At the SevenNet-l3i5 (machine-learned potential) level, Ca5Ir3S6O6 [P-62m] shows a volume of the conventional unit cell (20 atoms) of 348.4 Å³. At the SevenNet-0 (machine-learned potential) level, rubidium cadmium bromide [P6₃mc] shows a unit-cell volume (Z = 2) of 355.0 Å³. According to vdW-DF2, Rb₂PdF₆ [P3̄m1] has a cell volume V (9 atoms) of 154.5 Å³. According to r2SCAN+D3(BJ), digallium pentatelluride [C2/m] has a unit cell volume (14 atoms) of 449.3 Å³ and a volume per atom of 32.09 Å³. According to optB86b-vdW, LuInV₂O₈ [I4̄] has a unit-cell volume of 270.3 Å³ and a number of atoms in the cell of 24. According to r2SCAN+rVV10, KAgHgTeSe [Cmc21] has a unit cell volume of 599.8 Å³, a number of formula units Z of 4 and a volume per atom of 29.99 Å³. At the PET-OMat-S (machine-learned potential) level, Ba2Ag2Pd2Sb3 [I-4m2] shows a volume of the conventional unit cell (Z = 2) of 503.2 Å³. At the HSE06 level, La2ONBr [I-4m2] shows a volume of the unit cell of 233.4 Å³ and a number of formula units Z of 2. According to PBE, Cd2SnO4 [Pbam] has a conventional cell volume (14 atoms) of 184.9 Å³. At the PBEsol level, In₂AlSb₃ [Cm] shows a conventional cell volume of 784.5 Å³, a number of atoms in the cell of 24 and a volume per atom of 32.69 Å³. At the r2SCAN level, Ba₂Pt [R3̄m] shows a unit cell volume (hexagonal axes, Z = 3) of 414.2 Å³. According to r2SCAN+rVV10, MnGe₂Te₄ [R3̄m] has a cell volume (hexagonal axes, Z = 3) of 569.1 Å³ and a volume per atom of 27.10 Å³. At the r2SCAN level, Cs₃ZnInSn₃ [P2₁/m] shows a volume of the conventional unit cell of 709.1 Å³ and a number of formula units Z of 2. At the r2SCAN level, ZrNi₂Al₅ [I4/mmm] shows a cell volume V (Z = 2) of 231.4 Å³ and a volume per atom of 14.46 Å³. At the MACE-MPA-0 (machine-learned potential) level, PbTe [P63/mmc] shows a cell volume V (Z = 2) of 143.1 Å³ and a volume per atom of 35.78 Å³. According to r2SCAN, Pd₄B [C2/c] has a cell volume V of 272.0 Å³ and a number of formula units Z of 4.